Simulation summary

Calculations on cubic strontium fluoride (110) on top of hexagonal tungsten diselenide (0001) with r2SCAN+rVV10 yield a work of separation of 0.271 J/m², a shortest distance across of 3.19 Å and an interface dipole of 0.0465 eV.
Calculations on the interface between silver (001) and V-terminated trivanadium silicide (001) with r2SCAN+rVV10 yield a work of separation of 2.56 J/m², a work of adhesion (at most twice the metal's surface energy) of 2.56 J/m², a contact angle of 12 degrees and a spacing of 1.39 Å.